DFT results

When Imma Zn2SnO4(100) [spinel (110)] on Fm-3m HfO2(110), fit 2 is calculated with r2SCAN+rVV10, the work of separation is 2.39 J/m², the shortest distance across is 1.93 Å and the interface dipole is 1.41 eV.